{"formula": "melt-quenched amorphous (Al2O3)0.408(SrO)0.31(HfO2)0.282", "xc": "r2SCAN+rVV10", "remark": "a learned potential made the glass", "high-frequency dielectric constant ε_∞": 3.08, "ε_static": 11.6}
{"formula": "BaPd2Cu3", "sg": "P6/mmm", "xc": "r2SCAN meta-GGA", "ρ × λ (worst axis) [×10⁻¹⁶ Ω m²]": 16.5}
{"formula": "BaMn4O8", "sg": "I4/m", "xc": "r2SCAN+U", "barium 5p occupation number per atom": 5.9, "barycentre of the filled part of the Ba 5p band referenced to the Fermi energy [eV]": -12.76, "manganese 3d occupation number per atom": 4.8, "barycentre of the filled part of the Mn 3d band referenced to the Fermi energy [eV]": -4.78, "oxygen 2p occupation number per atom": 5.0, "barycentre of the filled part of the O 2p band referenced to the Fermi energy [eV]": -4.21}
{"formula": "Sr2SiTe2S2", "sg": "P21/m", "xc": "r2SCAN+rVV10", "energy above the hull (EAH) [meV/atom]": 0.0, "E_coh [eV/atom]": 4.37, "mass per unit volume [g/cm^3]": 4.39, "heat of formation with spin-orbit effects included [eV/atom]": -1.527}
{"formula": "Ge2SeTe", "case": "free-standing 2D crystal, 2L, parallel, top-layer Se over bottom-layer Ge", "xc": "HSEsol", "calculated band gap [eV]": 0.0}
{"formula": "Th6PdSb2", "sg": "P-62m", "xc": "r2SCAN+rVV10", "antimony 5s occupation number per atom": 1.4, "barycentre of the filled part of the Sb 5s band referenced to the Fermi energy [eV]": -9.65, "antimony 5p occupation number per atom": 3.3, "barycentre of the filled part of the Sb 5p band referenced to the Fermi energy [eV]": -3.07}
{"formula": "TiIrSi", "sg": "Pnma", "xc": "r2SCAN meta-GGA", "remark": "without LO-TO splitting", "highest phonon wavenumber at q = 0 (without LO–TO splitting) [cm-1]": 457}
{"formula": "Pb8MnSi6O21", "sg": "R-3c", "xc": "r2SCAN+U", "average Pb vibrational frequency ω_av [cm-1]": 80, "average Mn vibrational frequency ω_av [cm-1]": 188, "average Si vibrational frequency ω_av [cm-1]": 575, "average O vibrational frequency ω_av [cm-1]": 452}
{"formula": "RbZn13", "sg": "Fm-3c", "xc": "r2SCAN meta-GGA", "V/N [Å³/atom]": 16}
{"formula": "In3AlO6", "sg": "P-6m2", "case": "(11-20) slab, d_slab = 6.8 Å", "xc": "r2SCAN meta-GGA", "E_surf [J m⁻²]": 1.1}
{"formula": "BaRhAsO6", "sg": "P312", "xc": "SevenNet-0+D3(BJ) (machine-learned potential)", "lowest Γ-point phonon frequency excluding acoustic modes (imaginary reported as negative) [cm-1]": 91.51}
{"formula": "Rb3RhH6", "sg": "Fm-3m", "case": "at 1.5 GPa", "xc": "HSE06+BSE", "real part of the complex refractive index at 589 nm with excitonic effects": 2.010}
{"formula": "Ti3Fe8Si", "sg": "R3m", "xc": "r2SCAN meta-GGA", "principal EFG component V_zz at the Si site [×10²¹ V/m²]": -0.38, "η of the EFG at Si": 0.00}
{"formula": "Bi2HgF12", "sg": "P-1", "xc": "r2SCAN+rVV10", "energy above the hull (EAH) [meV/atom]": 0.0, "E_coh [eV/atom]": 3.04, "mass per unit volume [g/cm^3]": 6.46, "heat of formation with spin-orbit effects included [eV/atom]": -1.871}
{"formula": "Pb2Bi2Se2S3", "sg": "P-3m1", "xc": "r2SCAN+rVV10", "principal EFG component V_zz at the Pb site [×10²¹ V/m²]": -0.72, "η of the EFG at Pb": 0.00, "principal EFG component V_zz at the Bi site [×10²¹ V/m²]": 0.019, "η of the EFG at Bi": 0.00, "absolute value of eQV_zz/h at the bismuth nucleus [MHz]": 0.190, "highest ν_NQR(Bi) [MHz]": 0.032}
{"formula": "CsTl(SeO4)2", "sg": "R-3", "xc": "r2SCAN meta-GGA", "principal EFG component V_zz at the Cs site [×10²¹ V/m²]": 7.29, "η of the EFG at Cs": 0.00, "absolute value of eQV_zz/h at the cesium nucleus [MHz]": 0.605, "highest ν_NQR(Cs) [MHz]": 0.130, "principal EFG component V_zz at the Tl site [×10²¹ V/m²]": -3.95, "η of the EFG at Tl": 0.00}
{"formula": "YIn3Se4", "sg": "R-3m", "xc": "r2SCAN+rVV10", "In–Se nearest-neighbor distance [Å]": 2.80, "Y–Se nearest-neighbor distance [Å]": 2.86}
{"formula": "Zr5Te8", "sg": "C2/m", "xc": "r2SCAN+rVV10", "enthalpy of formation [eV/atom]": -1.1}
{"formula": "ZnInGa2", "sg": "P21/m", "xc": "r2SCAN meta-GGA", "remark": "elastically unstable", "C46 [GPa]": -11.0}
{"formula": "melt-quenched amorphous (B2O3)0.399(SiO2)0.601", "xc": "r2SCAN with HSE06's shift", "remark": "a learned potential made the glass", "calculated Tauc gap energy E_T [eV]": 8.167, "index of refraction at 633 nm": 1.456}
{"formula": "Np", "sg": "P4/nmm", "xc": "DFT (PBEsol)", "calculated band gap [eV]": 0.0, "experimental value": "band gap 0 eV (β, metallic, no gap)"}
{"formula": "BP(001)–PdTe interface", "xc": "r2SCAN with HSE06 band edges", "remark": "this method failed its lab check", "φ_Bn [eV]": 1.39, "φ_Bp [eV]": 0.56}
{"formula": "Y2Ru2Zn", "sg": "Immm", "xc": "r2SCAN meta-GGA", "lowest Γ-point phonon frequency excluding acoustic modes (imaginary reported as negative) [cm-1]": 105.2}
{"formula": "Na8AmSi6O18", "sg": "R-3m", "xc": "r2SCAN meta-GGA", "enthalpy of formation [eV/atom]": -2.7}